Calculated properties

| Formula | Symmetry | Case | Theory | Carrier drift mobility in the a direction at 300 K [cm2/V·s] | Carrier drift mobility in the c direction at 300 K [cm2/V·s] |
|---|---|---|---|---|---|
| 2H-SnS2 | P-3m1 | holes | PBEsol on HSE06 bands + SOC | 2.5 | 14 |